Simulation summary

Q: What does MACE-MPA-0 (machine-learned potential) give for Cd1 Hg2 Te4 Zn1 in Amm2?
A: The cell volume (16 atoms) is 561.4 Å³.